DFT results

[HSE06+D3] CoMoF7 (space group Imma): net magnetic moment = 0.00 μB per formula unit
[r2SCAN+rVV10] Nd5TeSe4 (space group C2/m) (remark: 4f moments left out): net moment per formula unit = 0.00 μB
[r2SCAN+D4] LaYO2I2 (space group P4mm): magnetic moment per formula unit = 0.00 μB
[r2SCAN+rVV10] BaSrPH (space group C2/m): magnetic moment per formula unit = 0.00 μB
[PBEsol] FeCu5Pt2 (space group I4/mmm) (remark: not the ground state): net magnetic moment = 3.71 μB per formula unit
[r2SCAN] BaRuF6 (space group R-3m): total magnetic moment = 0.00 μB/formula unit
[PBE] Ta7Ir6B7 (space group P-6): magnetic moment per formula unit = 0.00 μB
[r2SCAN+U] CuNbWO6 (space group R3): magnetic moment per formula unit = 0.00 μB
[LDA] Rb2NiBr5 (space group I4mm): net moment per formula unit = 1.00 μB
[r2SCAN+rVV10] Ta4MoS10 (space group Cm): total magnetic moment = 1.88 μB per formula unit
[r2SCAN+U+rVV10] CrWCl6 (space group P-31m): net magnetic moment per formula unit = 0.00 μB
[r2SCAN+rVV10] Hf2CSe MAX phase: net moment = 0.00 μB/formula unit
[r2SCAN] MgMnTe2 (space group R-3m): magnetic moment = 0.00 μB/formula unit
[r2SCAN] Pd2GaO6 (space group P42/mnm): total magnetic moment per formula unit = 1.00 μB
[r2SCAN] thallium gallium ditelluride (TlGaTe2) (space group I4/mcm): total spin moment = 0.00 μB/formula unit
[LDA] SrCaRu2O6 (space group I-42m) (remark: another spin order may be lower): magnetic moment per formula unit = 2.39 μB